Calculated properties

When SrGaMoO5 [C2/c] is calculated with r²SCAN+U shifted to the HSE06 gap, the static refractive index n(0) is 2.26, the ion-clamped dielectric constant is 5.09, the real part of the complex refractive index at 589 nm is 1.78, the birefringence in the long-wavelength limit is 0.418, the birefringence (λ = 589 nm) is 1.224 and the photon energy at which the direct absorption coefficient reaches 1 μm⁻¹ is 1.64 eV.

When BaPdPtO6 [P312] is calculated with r²SCAN shifted to the HSE06 gap, the static refractive index n(0) is 3.15, the ion-clamped dielectric constant is 9.89, the birefringence in the long-wavelength limit is 0.651, the birefringence (λ = 589 nm) is 1.433 and the photon energy at which the direct absorption coefficient reaches 1 μm⁻¹ is 1.23 eV.

We ran r²SCAN+U+rVV10 shifted to the HSE06 gap on Cs2HgCoCl6 [Fm-3m] and found that its static refractive index n(0) is 1.94, its ion-clamped dielectric constant is 3.77, its real part of the complex refractive index at 589 nm is 2.03, its photon energy at which the direct absorption coefficient reaches 1 μm⁻¹ is 3.03 eV, its calculated excess of the optical onset over the energy gap is 1.13 eV and its photon energy at which the direct absorption coefficient reaches 10 μm⁻¹ is 3.48 eV.

When BaCo2Sn2O7 [C2/m] is calculated with r²SCAN+U shifted to the HSE06 gap, the static refractive index n(0) is 2.03, the ion-clamped dielectric constant is 4.13, the real part of the complex refractive index at 589 nm is 2.09, the birefringence in the long-wavelength limit is 0.013, the birefringence (λ = 589 nm) is 0.020 and the photon energy at which the direct absorption coefficient reaches 1 μm⁻¹ is 3.20 eV.

When Fe1 O6 Si2 Zn1 [C2/c] is calculated with r²SCAN+U shifted to the HSE06 gap, the static refractive index n(0) is 1.72, the ion-clamped dielectric constant is 2.97, the real part of the complex refractive index at 589 nm is 1.74, the birefringence in the long-wavelength limit is 0.048, the birefringence (λ = 589 nm) is 0.051 and the Abbe's number is 53.

When Li3 Mn1 O6 Pt1 [C2] is calculated with r²SCAN shifted to the HSE06 gap, the static refractive index n(0) is 3.62, the ion-clamped dielectric constant is 13.1, the real part of the complex refractive index at 589 nm is 1.92, the birefringence in the long-wavelength limit is 2.316, the birefringence (λ = 589 nm) is 0.817 and the photon energy at which the direct absorption coefficient reaches 1 μm⁻¹ is 0.74 eV.

We ran r²SCAN shifted to the HSE06 gap on LiAc(CN2)2 [P21/m] and found that its static refractive index n(0) is 1.97, its ion-clamped dielectric constant is 3.88, its real part of the complex refractive index at 589 nm is 2.02, its birefringence in the long-wavelength limit is 0.404, its birefringence (λ = 589 nm) is 0.444 and its Abbe's number is 30.

We ran r²SCAN+rVV10 shifted to the HSE06 gap on Ag1 At1 Te1 [C2/m] and found that its static refractive index n(0) is 3.87, its ion-clamped dielectric constant is 15.0, its real part of the complex refractive index at 589 nm is 3.91, its birefringence in the long-wavelength limit is 1.831, its birefringence (λ = 589 nm) is 2.402 and its photon energy at which the direct absorption coefficient reaches 1 μm⁻¹ is 0.75 eV.

We ran r²SCAN+U shifted to the HSE06 gap on Al1 O6 Sb1 V1 [P42nm] and found that its static refractive index n(0) is 2.11, its ion-clamped dielectric constant is 4.44, its real part of the complex refractive index at 589 nm is 2.18, its birefringence in the long-wavelength limit is 0.111, its birefringence (λ = 589 nm) is 0.120 and its Abbe's number is 22.

We ran r²SCAN shifted to the HSE06 gap + spin-orbit coupling on KMgIrH6 [P312] and found that its static refractive index n(0) is 1.81, its ion-clamped dielectric constant is 3.27, its real part of the complex refractive index at 589 nm is 1.85, its birefringence in the long-wavelength limit is 0.056, its birefringence (λ = 589 nm) is 0.065 and its Abbe's number is 31.

We ran r²SCAN+rVV10 shifted to the HSE06 gap on At1 Cl2 Fr1 [R-3m] and found that its static refractive index n(0) is 1.95, its ion-clamped dielectric constant is 3.79, its real part of the complex refractive index at 589 nm is 2.01, its birefringence in the long-wavelength limit is 0.524, its birefringence (λ = 589 nm) is 0.613 and its Abbe's number is 19.

When orthorhombic Ni3(AsO4)2 is calculated with r²SCAN+U shifted to the HSE06 gap, the static refractive index n(0) is 1.94, the ion-clamped dielectric constant is 3.75, the real part of the complex refractive index at 589 nm is 1.97, the birefringence in the long-wavelength limit is 0.030, the birefringence (λ = 589 nm) is 0.029 and the Abbe's number is 37.

We ran r²SCAN+U shifted to the HSE06 gap on usovite-type Ba2CaCoV2F14 and found that its static refractive index n(0) is 1.54, its ion-clamped dielectric constant is 2.37, its real part of the complex refractive index at 589 nm is 1.55, its birefringence in the long-wavelength limit is 0.019, its birefringence (λ = 589 nm) is 0.020 and its Abbe's number is 78.

When Al3 In1 Te4 [P63mc] is calculated with r²SCAN+rVV10 shifted to the HSE06 gap, the static refractive index n(0) is 2.80, the ion-clamped dielectric constant is 7.83, the real part of the complex refractive index at 589 nm is 3.14, the birefringence in the long-wavelength limit is 0.107, the birefringence (λ = 589 nm) is 0.058 and the photon energy at which the direct absorption coefficient reaches 1 μm⁻¹ is 2.49 eV.

When C10H6CdN10O6 [C2/c] is calculated with r²SCAN+rVV10 shifted to the HSE06 gap, the static refractive index n(0) is 1.81, the ion-clamped dielectric constant is 3.28, the real part of the complex refractive index at 589 nm is 1.88, the birefringence in the long-wavelength limit is 0.370, the birefringence (λ = 589 nm) is 0.436 and the Abbe's number is 13.

We ran r²SCAN shifted to the HSE06 gap on Na3LuSi2O7 [P63/m] and found that its static refractive index n(0) is 1.59, its ion-clamped dielectric constant is 2.54, its real part of the complex refractive index at 589 nm is 1.61, its birefringence in the long-wavelength limit is 0.003, its birefringence (λ = 589 nm) is 0.004 and its Abbe's number is 61.

When Ca2ScSbO6 [P21/c] is calculated with r²SCAN shifted to the HSE06 gap, the static refractive index n(0) is 1.90, the ion-clamped dielectric constant is 3.60, the real part of the complex refractive index at 589 nm is 1.93, the birefringence in the long-wavelength limit is 0.011, the birefringence (λ = 589 nm) is 0.012 and the Abbe's number is 46.

When Fr2CuCr4O14·2H2O [P-1] is calculated with r²SCAN+U shifted to the HSE06 gap, the static refractive index n(0) is 1.86, the ion-clamped dielectric constant is 3.47, the real part of the complex refractive index at 589 nm is 1.91, the birefringence in the long-wavelength limit is 0.096, the birefringence (λ = 589 nm) is 0.102 and the Abbe's number is 26.

When Rb2MnGeI6 [P1] is calculated with r²SCAN+U+rVV10 shifted to the HSE06 gap, the static refractive index n(0) is 2.04, the ion-clamped dielectric constant is 4.18, the real part of the complex refractive index at 589 nm is 2.16, the birefringence in the long-wavelength limit is 0.065, the birefringence (λ = 589 nm) is 0.112 and the Abbe's number is 11.

We ran r²SCAN shifted to the HSE06 gap on Ba1 Ge2 Hf1 O7 [C2] and found that its static refractive index n(0) is 1.81, its ion-clamped dielectric constant is 3.29, its real part of the complex refractive index at 589 nm is 1.84, its birefringence in the long-wavelength limit is 0.044, its birefringence (λ = 589 nm) is 0.046 and its Abbe's number is 49.

We ran r²SCAN+rVV10 shifted to the HSE06 gap on Pd1 Te2 Th1 [P3m1] and found that its static refractive index n(0) is 3.06, its ion-clamped dielectric constant is 9.35, its real part of the complex refractive index at 589 nm is 3.78, its birefringence in the long-wavelength limit is 0.291, its birefringence (λ = 589 nm) is 0.252 and its photon energy at which the direct absorption coefficient reaches 1 μm⁻¹ is 1.88 eV.

When Au3 Cl1 La4 O4 [Amm2] is calculated with r²SCAN shifted to the HSE06 gap, the static refractive index n(0) is 2.93, the ion-clamped dielectric constant is 8.59, the real part of the complex refractive index at 589 nm is 4.64, the birefringence in the long-wavelength limit is 0.335, the birefringence (λ = 589 nm) is 2.279 and the photon energy at which the direct absorption coefficient reaches 1 μm⁻¹ is 2.05 eV.

We ran r²SCAN shifted to the HSE06 gap + spin-orbit coupling on Cs2 F6 Sb1 Tl1 [R3] and found that its static refractive index n(0) is 1.68, its ion-clamped dielectric constant is 2.81, its real part of the complex refractive index at 589 nm is 1.71, its birefringence in the long-wavelength limit is 0.022, its birefringence (λ = 589 nm) is 0.028 and its Abbe's number is 28.

We ran r²SCAN+rVV10 shifted to the HSE06 gap on C23H34O3 [P1] and found that its static refractive index n(0) is 1.66, its ion-clamped dielectric constant is 2.74, its real part of the complex refractive index at 589 nm is 1.68, its birefringence in the long-wavelength limit is 0.106, its birefringence (λ = 589 nm) is 0.119 and its Abbe's number is 44.